DFT results

When ordered AlAs0.2Sb0.8 (R3m) is calculated with r²SCAN, the unit cell volume (hexagonal axes, 30 atoms) is 843.4 Å³.
When Zr4SiB2N2 (P-6m2) is calculated with r²SCAN, the volume of the unit cell (Z = 1) is 116.5 Å³.
When terbium indium sulfide (Tb3InS6) (Pnnm) is calculated with r²SCAN, the cell volume V is 860.0 Å³ and the number of atoms in the cell is 40.
When rhodium antimonide (RhSb3) (Im-3) is calculated with r2SCAN+rVV10, the volume of the conventional unit cell (32 atoms) is 797.8 Å³.
We ran r²SCAN on Sn2Ge3Si7 (P3m1) and found that its unit cell volume (Z = 1) is 275.2 Å³.
We ran r²SCAN on the Y-Ni-Sn compound Y2Ni2Sn (Immm) and found that its unit cell volume (Z = 2) is 198.4 Å³.
When the Cu-In-Al compound CuInAl (F-43m) is calculated with SCAN, the volume of the conventional unit cell is 214.0 Å³ and the number of formula units Z is 4.
We ran HSE on the Sr-Ir-Au-In compound Sr2IrAuIn4 (Pm) and found that its unit-cell volume is 200.7 Å³ and its number of formula units Z is 1.
When KNaH2 (P4/mmm) is calculated with PET-OMAD-S (machine-learned potential), the cell volume V is 73.07 Å³ and the number of atoms in the cell is 4.
We ran HSE on cobalt palladium hafnium germanide (Co3Pd3HfGe4) (Pm) and found that its unit cell volume (11 atoms) is 156.5 Å³.
When cadmium mercury zinc sulfide (Cd2Hg2ZnS5) (Cm) is calculated with GGA-PBEsol, the cell volume (20 atoms) is 474.3 Å³.
When silver niobium selenide (AgNbSe2) (P6_3/mmc) is calculated with r2SCAN+D4, the unit cell volume is 172.2 Å³ and the number of formula units Z is 2.
We ran r²SCAN on B1 PbSe and found that its unit cell volume (8 atoms) is 233.9 Å³.
We ran r²SCAN on the Ti-Co compound TiCo (Cmcm) and found that its volume of the unit cell (16 atoms) is 208.5 Å³ and its volume per atom is 13.03 Å³.
When C5H8Cl3GaN2 (C2/c) is calculated with r2SCAN+rVV10, the volume of the unit cell is 1894 Å³ and the number of atoms in the cell is 152.
We ran r²SCAN on hafnium silver antimonide (Hf10AgSb5) (I422) and found that its unit-cell volume (Z = 2) is 678.7 Å³.